Q: What does PBEsol give for Rb2CdZnF6 (Fm-3m, #225)?
A: The lowest ω_opt(Γ) (< 0 if imaginary) is 51.02 cm-1, the mean high-frequency relative permittivity is 2.512, the mean long-wavelength refractive index is 1.585 and the ne − no is 0.000.